C26H14F4I2N6 (P-1) | r²SCAN+rVV10 | average volume per atom: 11.3 Å3/atom
Fm-3m copper(100)/P6_3mc beryllium oxide (10-10) | r²SCAN+rVV10 | shortest distance across the interface: 2.13 Å | interface dipole: 0.677 eV
Ta2Mo2CN (10-10) surface (P-3m1), 13.4 Å thick film | r²SCAN+SOC | WF: 3.86 eV
RbBaMnO4 (Pnma), (001) surface, ending in Ba over 2 O, from the bulk band edges | r²SCAN+U | surface electron affinity (EA): 1.57 eV
Mg2SnSiN4 (I-42m), In substituting for Si, 1 in 5 | GGA-PBEsol | theoretical widest gap in the density of states around EF: 1.311 eV | theoretical HOMO-LUMO gap: 0.000 eV
NbW2Mo (Immm) | r²SCAN | average volume per atom: 16.3 Å3/atom
Y8RhAu2 (C2/m) | r²SCAN | Y–Au nearest-neighbor distance: 2.85 Å | Y–Rh nearest-neighbor distance: 2.92 Å
HfCuSn2 (P4/nmm) | r²SCAN | reflectance (λ = 450 nm): 52 % | reflectance (λ = 550 nm): 54 % | reflectance (λ = 633 nm): 54 % | reflectance (λ = 650 nm): 53 %
MgAs2O6 (P63/mcm) | HSE | theoretical direct band gap: 5.45 eV | theoretical fundamental gap including spin–orbit effects: 5.14 eV
KTl3Be2F8 (P-3m1) | r²SCAN | m* of holes parallel to the (001) plane: 2.6 m_e | hole effective mass along c: 5.0 m_e
Fm-3m titanium nitride (100)/I4/m Ta4N5(001) | r²SCAN+rVV10 | interface separation energy: 3.77 J m⁻² | shortest distance across the interface: 2.11 Å | Φ(TiN) − Φ(Ta4N5): 0.110 eV
Ag2BeGeSe4 (I-4), Va_Ge | r²SCAN with HSE06 band edges (remark: further charges may be stable) | ZPL (e⁻ capture at q = +1): 1.16 eV | lattice reorganization energy λ (e⁻ capture, initial q = +1): 0.35 eV | mean phonon energy ħω for electron capture at q = +1: 25 meV | configuration-coordinate crossing-point barrier for electron capture by the +1 charge state: 0.46 eV | Eem (radiative e⁻ capture, initial charge +1): 0.81 eV | PL band width W(300 K) for electron capture by the +1 state: 0.33 eV
Ca6SeS5 (C2/m) | r²SCAN | slope of Eg versus pressure: -38.3 meV/GPa | theoretical dE_g/d ln V: 2.28 eV | theoretical change in the smallest direct energy gap per unit volumetric strain: 1.32 eV | hydrostatic bulk modulus: 59.6 GPa
Rh2Pd (0001) surface (P-3m1), 6.6 Å thick film | HSE | theoretical Eg: 0.00 eV
Li3OsO4 (P2/c) | r²SCAN | Os 5d orbital occupancy per atom: 5.3 | centre of gravity of the occupied Os 5d states with respect to the top of the valence band: -4.41 eV | O 2p orbital occupancy per atom: 5.1 | centre of gravity of the occupied O 2p states with respect to the top of the valence band: -3.83 eV
Al4GaP4As (Imm2) | PET-OMat-S (machine-learned potential) | formation energy from the elements: -0.55 eV per atom
wülfingite (zinc hydroxide) | r²SCAN | average Zn vibrational frequency ωav: 178 cm⁻¹ | average O vibrational frequency ωav: 427 cm⁻¹ | average H vibrational frequency ωav: 1697 cm⁻¹
non-crystalline In–Ge–Sb–Se (11 at.% In, 19 at.% Ge, 25 at.% Sb and 45 at.% Se) | r²SCAN with HSE06's shift (remark: a learned potential made the glass) | index of refraction at 1550 nm: 4.041
Pnma platinum silicide (100)/I4/mmm Ba2ZrS4(001), coincidence cell 2 | r²SCAN+rVV10 | shortest distance across the interface: 2.16 Å | interface dipole: 2.02 eV
non-crystalline hafnium silicon strontium oxide (Si/(Hf+Si+Sr) = 0.35, Sr/(Hf+Si+Sr) = 0.08) | r²SCAN+rVV10 (remark: a learned potential made the glass; this method failed its lab check; its conductivities tend to be low) | Allen–Feldman thermal conductivity κAF at 300 K: 0.648 W/(m·K) | thermal diffusivity α at 300 K: 0.292 mm²/s
Nb5RuIr4 (P4/mmm), 193Ir Mössbauer effect | r²SCAN | average Mössbauer isomer shift (IS) referenced to iridium metal: 1.08 mm/s
Cs2ZnO2 (P2_1/c) | r²SCAN | formation energy from the elements: -1.43 eV per atom
V3Mn2ReCo3Pt3 (P-1), +1.5% equibiaxial strain in (100) | PBEsol+DMFT | largest lasting magnetic moment of any d shell in the paramagnetic regime: 2.029 μ_B | largest instantaneous d-shell magnetic moment: 2.737 μ_B
CaAu3Ga3 (P2_1/m) | r²SCAN | Au–Ga nearest-neighbor distance: 2.57 Å | Ca–Au nearest-neighbor distance: 3.04 Å